Task: estimate the DFT (r2SCAN) result for hexagonal potassium palladium selenide KPdSe (P63/mmc).
Answer: volume of the conventional unit cell (6 atoms) 154.7 Å³

Task: estimate the DFT (r2SCAN) result for tetragonal indium tungsten oxide In4WO5 (P4/nmm).
Answer: unit cell volume 1417 Å³, number of atoms in the cell 80 and volume per atom 17.71 Å³

Q: What does DFT (r2SCAN) give for hexagonal Sc-Pt-Ga compound Sc3PtGa5 (P-62m)?
A: The volume of the conventional unit cell (9 atoms) is 156.6 Å³ and the volume per atom is 17.40 Å³.

Task: estimate the DFT (PBEsol) result for hexagonal plutonium iridium boride PuIr3B2 (P6/mmm).
Answer: volume of the conventional unit cell (Z = 1) 79.07 Å³

Q: What does PBE+D3(BJ) give for NbW2TiSe8 (P3m1)?
A: The cell volume is 245.7 Å³, the number of formula units Z is 1 and the volume per atom is 20.47 Å³.

Q: What does vdW-DF-cx give for orthorhombic Mg2Hg2STe2Se (Amm2)?
A: The unit-cell volume is 484.7 Å³ and the number of formula units Z is 2.

Task: estimate the PET-OMat-S (machine-learned potential) result for Rb2NiCl5 (I4mm).
Answer: unit cell volume (16 atoms) 495.0 Å³

Q: What does DFT (PBEsol) give for Zr2CSe MAX phase (P63/mmc)?
A: The volume of the unit cell is 127.4 Å³ and the number of atoms in the cell is 8.

Task: estimate the DFT (PBE) result for cubic SrSnO3 (Pm-3m).
Answer: unit cell volume 69.26 Å³ and number of formula units Z 1

Task: estimate the DFT (PBEsol) result for Hg8S6TeSe (Pm) (remark: doubtful: two programs disagree under PBEsol).
Answer: conventional cell volume 431.9 Å³ and number of formula units Z 1

Task: estimate the DFT (r2SCAN) result for orthorhombic Ni-Pd-Au-Al compound NiPd3Au3Al (Ama2).
Answer: volume of the unit cell (Z = 4) 485.2 Å³ and volume per atom 15.16 Å³

Q: What does DFT (r2SCAN) give for orthorhombic Ta-Mo-Fe compound Ta4Mo3Fe (Pmmm)?
A: The cell volume V is 129.0 Å³ and the number of atoms in the cell is 8.

Task: estimate the DFT (r2SCAN) result for tetragonal Hg2SiSe4 (I-4).
Answer: unit cell volume 372.1 Å³ and number of atoms in the cell 14

Task: estimate the MACE-MPA-0 (machine-learned potential) result for orthorhombic Be-Zn compound BeZn2 (Amm2).
Answer: cell volume (Z = 4) 148.4 Å³

Task: estimate the DFT (r2SCAN) result for HoNiAl4 (Cmcm).
Answer: unit cell volume 404.6 Å³ and number of formula units Z 4

Task: estimate the DFT (r2SCAN) result for tetragonal LaCaON (P4/mmm).
Answer: unit-cell volume 66.48 Å³, number of formula units Z 1 and volume per atom 16.62 Å³